DFT results

Task: estimate the PBEsol result for HfSi3C4 (P-43m) (50% unlike-species pairs, Imm2 ordering).
Answer: extinction coefficient at 193 nm 2.468, n_avg (long-wavelength limit, mean over directions) 3.182 and birefringence Δn (ne − no) 0.000